Simulation summary

r²SCAN predicts that GaIn3S4 (space group No. 65) has a volume of the unit cell of 349.7 Å³ and a number of formula units Z of 2.

r²SCAN+U predicts that Fe13K4O21 (space group No. 12) has a volume of the unit cell of 958.4 Å³ and a number of atoms in the cell of 76.

EAM (force field) gives Ag6Cu (space group No. 148) a volume of the unit cell (hexagonal axes) of 346.1 Å³ and a number of formula units Z of 3.

r²SCAN predicts that Rb2P5N (space group Fmmm) has a volume of the unit cell of 1028 Å³, a number of atoms in the cell of 32 and a volume per atom of 32.13 Å³.

LDA predicts that Al3InP3Sb (space group No. 25) has a volume of the unit cell of 184.5 Å³, a number of formula units Z of 1 and a volume per atom of 23.07 Å³.

HSE06 gives Pr3Al3V2O12 (space group Ia-3d) a volume of the unit cell (160 atoms) of 1946 Å³ and a volume per atom of 12.16 Å³.

r²SCAN predicts that Ca2MnO9Zr3 (space group No. 147) has a volume of the unit cell (Z = 2) of 395.1 Å³ and a volume per atom of 13.17 Å³.

GGA-PBE gives ordered In0.75Ga0.25Sb (space group No. 160) a volume of the unit cell (hexagonal axes, 48 atoms) of 1676 Å³.

GGA-PBEsol gives BaMgNa2 (space group No. 225) a volume of the unit cell of 581.8 Å³, a number of atoms in the cell of 16 and a volume per atom of 36.37 Å³.

r²SCAN gives lithium calcium borate (space group No. 2) a volume of the unit cell of 132.7 Å³, a number of formula units Z of 2 and a volume per atom of 11.06 Å³.

r²SCAN predicts that CuH2Ni (space group No. 166) has a volume of the unit cell (hexagonal axes) of 79.92 Å³ and a number of formula units Z of 3.

HSE06 gives famatinite Cu3SbS4 (space group I-42m) a volume of the unit cell (Z = 2) of 315.2 Å³.

GGA-PBEsol predicts that Al3FeHf3Pt2 (space group No. 189) has a volume of the unit cell of 148.4 Å³, a number of atoms in the cell of 9 and a volume per atom of 16.49 Å³.

r²SCAN predicts that oxovanadium(V) phosphate (space group No. 63) has a volume of the unit cell of 360.6 Å³ and a number of formula units Z of 4.

MACE-MPA-0 (machine-learned potential) gives CoMoTi (space group No. 156) a volume of the unit cell (3 atoms) of 42.42 Å³ and a volume per atom of 14.14 Å³.

GGA-PBEsol gives FeRhCo4 (space group Amm2) a volume of the unit cell of 134.1 Å³ and a number of formula units Z of 2.

r²SCAN gives aurous oxide (space group No. 224) a volume of the unit cell of 105.7 Å³ and a number of formula units Z of 2.

MACE-MPA-0 (machine-learned potential) predicts that C2GeSi5 (space group No. 8) has a volume of the unit cell of 244.6 Å³ and a number of formula units Z of 2.

r²SCAN predicts that Cl5O2U2 (space group No. 65) has a volume of the unit cell (Z = 2) of 482.7 Å³ and a volume per atom of 26.82 Å³.

GGA-PBEsol predicts that CuAu-ordered In0.5Ga0.5P (space group No. 115) has a volume of the unit cell of 92.31 Å³, a number of atoms in the cell of 4 and a volume per atom of 23.08 Å³.

GGA-PBEsol predicts that Be2CdTe5Zn2 (space group No. 160) has a volume of the unit cell (hexagonal axes) of 800.0 Å³ and a number of formula units Z of 3.

PET-OMAD-S (machine-learned potential) predicts that H8HfTiV4 (space group No. 82) has a volume of the unit cell of 212.8 Å³ and a number of formula units Z of 2.

r²SCAN gives CoMnNb (space group No. 63) a volume of the unit cell of 329.5 Å³ and a number of atoms in the cell of 24.

GGA-PBEsol predicts that calcia (space group No. 216) has a volume of the unit cell of 139.8 Å³, a number of atoms in the cell of 8 and a volume per atom of 17.48 Å³.

r²SCAN+U predicts that CeNb2O6 (space group No. 65) has a volume of the unit cell (36 atoms) of 494.3 Å³.

GGA-PBEsol gives Ca2LaCu (space group P4mm) a volume of the unit cell (4 atoms) of 122.0 Å³.

r²SCAN predicts that TaNbC (space group Cm) has a volume of the unit cell of 250.5 Å³ and a number of formula units Z of 6.

GGA-PBEsol gives NbNi3 (space group P63/mmc) a volume of the unit cell of 95.06 Å³, a number of atoms in the cell of 8 and a volume per atom of 11.88 Å³.

GGA-PBEsol gives AsBi2S (space group No. 166) a volume of the unit cell (hexagonal axes, 12 atoms) of 305.2 Å³ and a volume per atom of 25.44 Å³.

PBE+D3(BJ) gives beta-gallium monosulfide (space group No. 194) a volume of the unit cell of 174.3 Å³ and a number of formula units Z of 4.

r²SCAN gives Ge3Hf4Mo (space group No. 140) a volume of the unit cell (Z = 4) of 572.2 Å³.

r²SCAN gives CNbTi3 (space group No. 12) a volume of the unit cell of 298.4 Å³, a number of atoms in the cell of 20 and a volume per atom of 14.92 Å³.